## Sr2CaBi2 [P-3m1], (10-10) surface, ending in half a plane of Ca over SrBi, from the bulk band edges
HSE06 hybrid DFT results
surface ionization energy: 2.77 eV

## Li₂RuNbO₆ [Pc, no. 7]
r2SCAN meta-GGA results
bulk elastic modulus: 134 GPa